Computed values

TiTaGe in P$\bar{6}$2m / PBEsol / volume of the unit cell (9 atoms) 143.7 Å³
Pd$_{3}$Au$_{3}$Zn$_{2}$Al$_{4}$ in Immm / r²SCAN / volume of the unit cell 358.1 Å³ / number of formula units Z 2 / volume per atom 14.92 Å³
Sn3Ge5 in Amm2 / r²SCAN / volume of the unit cell (16 atoms) 437.9 Å³
Heusler TmAu$_{2}$In / PBEsol / volume of the unit cell (Z = 4) 326.0 Å³
SnNiPF in P4/mmm / PBEsol / volume of the unit cell 65.69 Å³ / number of formula units Z 1 / volume per atom 16.42 Å³
BiIn3S6 in P21/m / r2SCAN+rVV10 / volume of the unit cell 461.2 Å³ / number of formula units Z 2
LaPd3Pb2 in P6/mmm / r²SCAN / volume of the unit cell (Z = 1) 135.4 Å³ / volume per atom 22.57 Å³
MnIn in Pm$\bar{3}$m / SevenNet-0 (machine-learned potential) (remark: not the ground state) / volume of the unit cell 36.74 Å³ / number of formula units Z 1 / volume per atom 18.37 Å³
La$_{3}$NiSi$_{3}$ in Imm2 / r2SCAN+rVV10 / volume of the unit cell 325.8 Å³ / number of atoms in the cell 14
CoIr$_{2}$Ni$_{3}$GeSi$_{5}$ in Pmm2 / r²SCAN / volume of the unit cell 148.0 Å³ / number of atoms in the cell 12
AlB$_{5}$P$_{6}$ in Amm2 / PBE+D3(BJ) / volume of the unit cell (Z = 2) 391.1 Å³
GaAl2As3 in Cmc21 / GFN1-xTB (tight binding) / volume of the unit cell (24 atoms) 538.1 Å³ / volume per atom 22.42 Å³
ZrNbGeS$_{6}$ in P3m1 / r2SCAN+rVV10 / volume of the unit cell 184.8 Å³ / number of formula units Z 1
Bi2TiAlO6 in R3 / SevenNet-l3i5 (machine-learned potential) / volume of the unit cell (hexagonal axes, Z = 3) 357.4 Å³
La$_{2}$PH$_{3}$ in P$\bar{3}$m1 / r²SCAN / volume of the unit cell 98.16 Å³ / number of formula units Z 1 / volume per atom 16.36 Å³
TaC in P6$_{3}$/mmc / PBEsol / volume of the unit cell 46.02 Å³ / number of atoms in the cell 4
Mn3Si in Fm-3m / MACE-MPA-0 (machine-learned potential) / volume of the unit cell (16 atoms) 174.1 Å³
Cd$_{3}$SSe$_{2}$ in P3m1 / Stillinger-Weber (force field) / volume of the unit cell (6 atoms) 160.2 Å³
Sr2GaTaO6 in P4/mcc / SevenNet-l3i5 (machine-learned potential) / volume of the unit cell (20 atoms) 255.2 Å³
Ba$_{2}$SrWO$_{6}$ in Pn$\bar{3}$ / r²SCAN / volume of the unit cell 636.0 Å³ / number of atoms in the cell 40
Y2CuZnAs2O2 in P-4m2 / PBEsol+U / volume of the unit cell 130.0 Å³ / number of atoms in the cell 8
CsCeCuTe$_{3}$ in Cmcm / PBE / volume of the unit cell (Z = 4) 887.5 Å³
Li$_{3}$AsO$_{4}$ in Pmn2$_{1}$ / PET-OMAD-S (machine-learned potential) / volume of the unit cell 168.9 Å³ / number of atoms in the cell 16 / volume per atom 10.56 Å³
Hf$_{2}$AgCu in P4mm / r²SCAN / volume of the unit cell 72.06 Å³ / number of atoms in the cell 4
Sc$_{6}$Ga$_{2}$N in Fm$\bar{3}$m / PBEsol / volume of the unit cell 655.9 Å³ / number of formula units Z 4
NaBiCo$_{2}$O$_{6}$ in R3 / r²SCAN / volume of the unit cell (hexagonal axes, Z = 3) 323.4 Å³
Cu$_{5}$Si in P$\bar{6}$2m / r²SCAN / volume of the unit cell 69.12 Å³ / number of atoms in the cell 6 / volume per atom 11.52 Å³
PdAg$_{2}$Al$_{6}$ in Immm / r²SCAN / volume of the unit cell (18 atoms) 324.2 Å³ / volume per atom 18.01 Å³
C14 CeOs$_{2}$ in P6$_{3}$/mmc / r²SCAN / volume of the unit cell 218.6 Å³ / number of atoms in the cell 12
Li$_{4}$GeO$_{4}$ in Cmcm / PBEsol / volume of the unit cell 344.7 Å³ / number of formula units Z 4 / volume per atom 9.576 Å³
Sr$_{2}$CuO$_{2}$I$_{2}$ in I4/mmm / r2SCAN+rVV10 / volume of the unit cell 320.3 Å³ / number of formula units Z 2
InGaAl2O6 in C2/c / MACE-MPA-0+D3(BJ) (machine-learned potential) / volume of the unit cell 471.4 Å³ / number of formula units Z 4 / volume per atom 11.78 Å³